First-principles data

Al$_{8}$Fe$_{4}$Ho [I4/mmm]; PBEsol+DMFT at 600 K with a fixed double counting (remark: 4f levels left out); magnetic-ion share of the DMFT DOS at the gap edge where that share is smaller (0 if gapless or if a wide band sets the gap): 0.00 %
Cu5Cr2O10 [P-1]; r²SCAN+DMFT at 600 K; magnetic-ion share of the DMFT DOS at the gap edge where that share is smaller (0 if gapless or if a wide band sets the gap): 0.00 %
ScFeSi [P-62m], double counting: fixed, kelvin: 600; PBEsol+DMFT at 600 K with a fixed double counting; magnetic-ion share of the DMFT DOS at the gap edge where that share is smaller (0 if gapless or if a wide band sets the gap): 0.00 %
AuPd$_{4}$Fe$_{3}$ [P4/mmm], double counting: fixed, bands: r2scan, kelvin: 600; r²SCAN+DMFT at 600 K with a fixed double counting; magnetic-ion share of the DMFT DOS at the gap edge where that share is smaller (0 if gapless or if a wide band sets the gap): 0.00 %; DMFT lasting moment m averaged over the Fe sites: 2.82 Bohr magnetons
Mn$_{3}$B [Cmcm], double counting: fixed, bands: r2scan, kelvin: 600; r²SCAN+DMFT at 600 K with a fixed double counting; magnetic-ion share of the DMFT DOS at the gap edge where that share is smaller (0 if gapless or if a wide band sets the gap): 0.00 %
MoFeBe [Imma], double counting: fixed, bands: r2scan, kelvin: 600; r²SCAN+DMFT at 600 K with a fixed double counting; magnetic-ion share of the DMFT DOS at the gap edge where that share is smaller (0 if gapless or if a wide band sets the gap): 0.00 %
CoLuC [P2$_{1}$/c]; PBEsol+DMFT at 600 K with a fixed double counting; magnetic-ion share of the DMFT DOS at the gap edge where that share is smaller (0 if gapless or if a wide band sets the gap): 0.00 %
V$_{4}$Mn$_{3}$NaO$_{12}$ [Im$\bar{3}$]; PBEsol+DMFT at 600 K; magnetic-ion share of the DMFT DOS at the gap edge where that share is smaller (0 if gapless or if a wide band sets the gap): 0.00 %